Calculated properties

rev-vdW-DF2 predicts that La4AuO4I3 (space group Amm2) has a mass density of 6.86 g cm⁻³ and a signed distance to the hull of all other phases (positive above) of 34 meV/atom.

r²SCAN predicts that orthorhombic tungsten rhenium boride W$_{3}$ReB$_{4}$ (space group Amm2) has a mass density of 15.83 g cm⁻³, a signed distance to the hull of all other phases (positive above) of 81 meV/atom, an atomization energy per atom of 7.32 eV per atom and a DOS at E$_{F}$ of 0.37 per eV per atom.

r²SCAN gives tetragonal SrB$_{2}$C$_{2}$ (space group P4/mbm) a mass density of 3.72 g cm⁻³, a signed distance to the hull of all other phases (positive above) of 12 meV/atom, an atomization energy per atom of 6.25 eV per atom and a DOS at E$_{F}$ of 0.077 per eV per atom.

r2SCAN+D4 gives monoclinic MoTeS (space group P2$_{1}$/m) a mass density of 6.27 g cm⁻³ and a DOS at E$_{F}$ of 0.389 per eV per atom.